Simulation summary

1. Li3As (P63/mmc): DFT (r2SCAN) unit cell volume (8 atoms) 127.6 Å³, volume per atom 15.95 Å³
2. La5Re3CoO16 (P-1): PBE+U unit cell volume (25 atoms) 330.0 Å³, volume per atom 13.20 Å³